Calculated properties

| formula | symmetry | theory | result |
|---|---|---|---|
| Rb2NaTaSe4 | Fddd | r2SCAN+rVV10 | quadrupole coupling size (Na) 3.02 MHz; highest NQR line (Na) 1.52 MHz; field gradient Vzz (Ta) 1.06 ×10²¹ V/m²; field gradient's asymmetry (Ta) 0.76; quadrupole coupling size (Ta) 81.1 MHz; highest NQR line (Ta) 16.3 MHz |
| MnRhZn2 | Fm-3m, no. 225 | r²SCAN | shear modulus 55.4 GPa; Young's modulus 147 GPa; Poisson ratio 0.33; density 8.80 g/cm³; hydrostatic bulk modulus 146 GPa; universal anisotropy index 6.3 |